Simulation summary

Q: What does r²SCAN+rVV10 give for C3H6KNO5 (space group P21/c, monoclinic)?
A: The bulk modulus is 26 GPa.

Q: What does DFT-r2SCAN give for K2TiSi6O15 (space group P-1)?
A: The bulk modulus is 72 GPa.

Task: estimate the DFT-r2SCAN result for MgAu7Al2 (space group I4/mmm).
Answer: bulk modulus 121 GPa

Q: What does r²SCAN+rVV10 give for Hg2Cd2ZnTe5 (space group C2, monoclinic)?
A: The bulk modulus is 45 GPa.

Task: estimate the r²SCAN+rVV10 result for orthorhombic SiS2.
Answer: bulk modulus 17 GPa

Q: What does DFT-r2SCAN give for HfNb2Mo (space group Immm, orthorhombic)?
A: The bulk modulus is 167 GPa.

Task: estimate the HISS result for CdSnSe (space group P3m1).
Answer: bulk modulus 44 GPa

Task: estimate the PET-OMat-S (machine-learned potential) result for Ba4SbTe2I (space group P2).
Answer: bulk modulus 24 GPa